Task: estimate the r2SCAN+rVV10, harmonic result for potassium sulfide (K₂S) [Fm-3m].
Answer: r2SCAN ratio of the top to the bottom of the first phonon gap (1 if gapless) 1.06, DFT-r2SCAN zero point energy 24.3 meV/atom and r2SCAN vibrational entropy at 298 K 116.4 J/(mol K)

Q: What does r2SCAN, harmonic give for Li2BaI4 [Cccm]?
A: The r2SCAN ratio of the top to the bottom of the first phonon gap (1 if gapless) is 1.95, the DFT-r2SCAN zero point energy is 22.2 meV/atom and the r2SCAN vibrational entropy at 298 K is 329.0 J/(mol K).

Task: estimate the r2SCAN, harmonic result for tantalum oxide (Ta₂O₅) [C2/c].
Answer: r2SCAN ratio of the top to the bottom of the first phonon gap (1 if gapless) 1, DFT-r2SCAN zero point energy 67.7 meV/atom and r2SCAN vibrational entropy at 298 K 144.2 J/(mol K)
Measurements on Ta2O5 (phase not stated) find a standard entropy of 34.2 cal/(mol K) (298 K).

Q: What does r2SCAN, harmonic give for niobium zinc nitride (Nb₃Zn₃N) [Fd-3m] (element: N)?
A: The r2SCAN ratio of the top to the bottom of the first phonon gap (1 if gapless) is 1.99, the DFT-r2SCAN zero point energy is 41.9 meV/atom, the r2SCAN vibrational entropy at 298 K is 198.1 J/(mol K), the average vibrational frequency of N (r2SCAN) is 528 cm⁻¹, the ⟨F⟩_N (r²SCAN) is 238 N/m and the RMS displacement of N along one axis at 0 K (r2SCAN) is 0.0508 Å.

Q: What does r2SCAN, harmonic give for intermetallic Sc₄Rh₃Ir [Im-3m]?
A: The r2SCAN ratio of the top to the bottom of the first phonon gap (1 if gapless) is 1, the DFT-r2SCAN zero point energy is 33.3 meV/atom and the r2SCAN vibrational entropy at 298 K is 250.4 J/(mol K).

Q: What does r2SCAN, harmonic give for intermetallic YAuGa₆ [P4/mmm] (element: Y)?
A: The r2SCAN ratio of the top to the bottom of the first phonon gap (1 if gapless) is 1.28, the DFT-r2SCAN zero point energy is 23.5 meV/atom, the r2SCAN vibrational entropy at 298 K is 337.6 J/(mol K), the average vibrational frequency of Y (r2SCAN) is 59 cm⁻¹, the ⟨F⟩_Y (r²SCAN) is 21 N/m and the RMS displacement of Y along one axis at 0 K (r2SCAN) is 0.0598 Å.

Task: estimate the r2SCAN, harmonic result for lithium magnesium silicide (Li₂MgSi) [P-43m] (element: Li).
Answer: r2SCAN ratio of the top to the bottom of the first phonon gap (1 if gapless) 1, DFT-r2SCAN zero point energy 48.4 meV/atom, r2SCAN vibrational entropy at 298 K 92.4 J/(mol K), average vibrational frequency of Li (r2SCAN) 296 cm⁻¹, ⟨F⟩_Li (r²SCAN) 40 N/m and RMS displacement of Li along one axis at 0 K (r2SCAN) 0.0991 Å

Q: What does r2SCAN+rVV10, harmonic give for magnesium telluride (MgTe) [Fm-3m] (element: Te)?
A: The r2SCAN ratio of the top to the bottom of the first phonon gap (1 if gapless) is 1.2, the DFT-r2SCAN zero point energy is 24.6 meV/atom, the r2SCAN vibrational entropy at 298 K is 78.6 J/(mol K), the average vibrational frequency of Te (r2SCAN) is 90 cm⁻¹, the ⟨F⟩_Te (r²SCAN) is 71 N/m and the RMS displacement of Te along one axis at 0 K (r2SCAN) is 0.0408 Å.
When MgTe (phase not stated) is measured, the standard entropy is 74.5 J/(mol K) (298 K).

Q: What does r2SCAN, harmonic give for Ga2AlAsSe3 [Cm] (element: Se)?
A: The r2SCAN ratio of the top to the bottom of the first phonon gap (1 if gapless) is 1.14, the DFT-r2SCAN zero point energy is 33.9 meV/atom, the r2SCAN vibrational entropy at 298 K is 235.2 J/(mol K), the average vibrational frequency of Se (r2SCAN) is 145 cm⁻¹ and the ⟨F⟩_Se (r²SCAN) is 128 N/m.

Q: What does r2SCAN+rVV10, harmonic give for RaAg2GeS4 [I222] (element: Ge)?
A: The r2SCAN ratio of the top to the bottom of the first phonon gap (1 if gapless) is 1.28, the DFT-r2SCAN zero point energy is 31.7 meV/atom, the r2SCAN vibrational entropy at 298 K is 305.6 J/(mol K), the average vibrational frequency of Ge (r2SCAN) is 210 cm⁻¹, the ⟨F⟩_Ge (r²SCAN) is 259 N/m and the RMS displacement of Ge along one axis at 0 K (r2SCAN) is 0.0419 Å.

Task: estimate the r2SCAN, harmonic result for strontium zinc tungsten oxide (Sr₂ZnWO₆) [P2₁/c].
Answer: r2SCAN ratio of the top to the bottom of the first phonon gap (1 if gapless) 1.09, DFT-r2SCAN zero point energy 57.6 meV/atom and r2SCAN vibrational entropy at 298 K 237 J/(mol K)

Q: What does r2SCAN, harmonic give for magnesium aluminum sulfide (MgAl₂S₄) [I-4]?
A: The r2SCAN ratio of the top to the bottom of the first phonon gap (1 if gapless) is 1.12, the DFT-r2SCAN zero point energy is 51.6 meV/atom and the r2SCAN vibrational entropy at 298 K is 165.9 J/(mol K).

Task: estimate the r2SCAN, harmonic result for intermetallic Sr₃Pd₁₅Bi₂ [P4/mmm].
Answer: r2SCAN ratio of the top to the bottom of the first phonon gap (1 if gapless) 1, DFT-r2SCAN zero point energy 19.4 meV/atom and r2SCAN vibrational entropy at 298 K 890 J/(mol K)

Task: estimate the r2SCAN, harmonic result for Y₃Se₂S₂ [C2/m].
Answer: r2SCAN ratio of the top to the bottom of the first phonon gap (1 if gapless) 1.1, DFT-r2SCAN zero point energy 31.8 meV/atom and r2SCAN vibrational entropy at 298 K 230.3 J/(mol K)

Task: estimate the r2SCAN, harmonic result for intermetallic Mn₅Co₃ [P4/mmm].
Answer: r2SCAN ratio of the top to the bottom of the first phonon gap (1 if gapless) 1, DFT-r2SCAN zero point energy 39.8 meV/atom and r2SCAN vibrational entropy at 298 K 209.6 J/(mol K)

Task: estimate the r2SCAN+rVV10, harmonic result for thallium barium oxide (Tl₂BaO₂) [R-3m].
Answer: r2SCAN ratio of the top to the bottom of the first phonon gap (1 if gapless) 1.22, DFT-r2SCAN zero point energy 26.2 meV/atom and r2SCAN vibrational entropy at 298 K 210.5 J/(mol K)

Q: What does r2SCAN, harmonic give for intermetallic Li₁₀BaMg₂ [Fmmm]?
A: The r2SCAN ratio of the top to the bottom of the first phonon gap (1 if gapless) is 1, the DFT-r2SCAN zero point energy is 35.8 meV/atom and the r2SCAN vibrational entropy at 298 K is 400 J/(mol K).

Task: estimate the r2SCAN, harmonic result for Be₂B₂O₅ [Pna2₁].
Answer: r2SCAN ratio of the top to the bottom of the first phonon gap (1 if gapless) 1, DFT-r2SCAN zero point energy 127.5 meV/atom and r2SCAN vibrational entropy at 298 K 59.4 J/(mol K)

Q: What does r2SCAN, harmonic give for Sc3Ti2N4 [C2/m]?
A: The r2SCAN ratio of the top to the bottom of the first phonon gap (1 if gapless) is 1.07, the DFT-r2SCAN zero point energy is 70.2 meV/atom and the r2SCAN vibrational entropy at 298 K is 137.7 J/(mol K).

Task: estimate the r2SCAN+rVV10, harmonic result for MoTeSe [Pnma].
Answer: r2SCAN ratio of the top to the bottom of the first phonon gap (1 if gapless) 1.09, DFT-r2SCAN zero point energy 33.5 meV/atom and r2SCAN vibrational entropy at 298 K 96.3 J/(mol K)

Task: estimate the r2SCAN, harmonic result for praseodymium zinc nickel oxide (Pr₂ZnNiO₆) [P2₁/c] (element: Ni).
Answer: r2SCAN ratio of the top to the bottom of the first phonon gap (1 if gapless) 1.02, DFT-r2SCAN zero point energy 61.2 meV/atom, r2SCAN vibrational entropy at 298 K 206 J/(mol K), average vibrational frequency of Ni (r2SCAN) 362 cm⁻¹, ⟨F⟩_Ni (r²SCAN) 535 N/m and RMS displacement of Ni along one axis at 0 K (r2SCAN) 0.0322 Å

Q: What does r2SCAN, harmonic give for intermetallic NbGaAl₄ [P6₃22]?
A: The r2SCAN ratio of the top to the bottom of the first phonon gap (1 if gapless) is 1, the DFT-r2SCAN zero point energy is 38.6 meV/atom and the r2SCAN vibrational entropy at 298 K is 169.8 J/(mol K).

Q: What does r2SCAN, harmonic give for barium niobium oxide (Ba₄Nb₃O₁₀) [I4/mmm]?
A: The r2SCAN ratio of the top to the bottom of the first phonon gap (1 if gapless) is 1, the DFT-r2SCAN zero point energy is 54.0 meV/atom and the r2SCAN vibrational entropy at 298 K is 400 J/(mol K).

Q: What does r2SCAN+rVV10, harmonic give for CsCdAs [P4/nmm]?
A: The r2SCAN ratio of the top to the bottom of the first phonon gap (1 if gapless) is 1.22, the DFT-r2SCAN zero point energy is 17.5 meV/atom and the r2SCAN vibrational entropy at 298 K is 142.2 J/(mol K).

Q: What does r2SCAN, harmonic give for Hf2Ti3Si4 [P21/c]?
A: The r2SCAN ratio of the top to the bottom of the first phonon gap (1 if gapless) is 1.11, the DFT-r2SCAN zero point energy is 48.7 meV/atom and the r2SCAN vibrational entropy at 298 K is 212.4 J/(mol K).

Task: estimate the r2SCAN, harmonic result for intermetallic Ti₂MoTl [P4/mmm].
Answer: r2SCAN ratio of the top to the bottom of the first phonon gap (1 if gapless) 1, DFT-r2SCAN zero point energy 32.1 meV/atom and r2SCAN vibrational entropy at 298 K 131.2 J/(mol K)

Task: estimate the r2SCAN, harmonic result for magnesium cobalt beryllium silicide (MgCo₂Be₈Si) [P-4m2].
Answer: r2SCAN ratio of the top to the bottom of the first phonon gap (1 if gapless) 1, DFT-r2SCAN zero point energy 85.4 meV/atom and r2SCAN vibrational entropy at 298 K 152 J/(mol K)

Q: What does r2SCAN+rVV10, harmonic give for lithium barium sulfide (Li₂BaS₂) [I4/mmm]?
A: The r2SCAN ratio of the top to the bottom of the first phonon gap (1 if gapless) is 1.14, the DFT-r2SCAN zero point energy is 45.5 meV/atom and the r2SCAN vibrational entropy at 298 K is 136.0 J/(mol K).

Q: What does r2SCAN, harmonic give for scandium lead sulfide (Sc₂PbS) [R-3m]?
A: The r2SCAN ratio of the top to the bottom of the first phonon gap (1 if gapless) is 1.43, the DFT-r2SCAN zero point energy is 34.4 meV/atom and the r2SCAN vibrational entropy at 298 K is 136.4 J/(mol K).

Task: estimate the r2SCAN, harmonic result for gadolinium gold telluride (Gd₅Au₂Te) [I4/mcm].
Answer: r2SCAN ratio of the top to the bottom of the first phonon gap (1 if gapless) 1, DFT-r2SCAN zero point energy 14.7 meV/atom and r2SCAN vibrational entropy at 298 K 406.4 J/(mol K)

Task: estimate the r2SCAN, harmonic result for CsSc₂Zr₁₄Ga₄Si₁₀Sb₂ [Cmmm].
Answer: r2SCAN ratio of the top to the bottom of the first phonon gap (1 if gapless) 1, DFT-r2SCAN zero point energy 39.2 meV/atom and r2SCAN vibrational entropy at 298 K 937 J/(mol K)

Task: estimate the r2SCAN, harmonic result for yttrium indium oxide (Y₄In₂O) [I4/mmm] (element: O).
Answer: r2SCAN ratio of the top to the bottom of the first phonon gap (1 if gapless) 1.49, DFT-r2SCAN zero point energy 27.6 meV/atom, r2SCAN vibrational entropy at 298 K 269.5 J/(mol K), average vibrational frequency of O (r2SCAN) 318 cm⁻¹, ⟨F⟩_O (r²SCAN) 115 N/m and RMS displacement of O along one axis at 0 K (r2SCAN) 0.0832 Å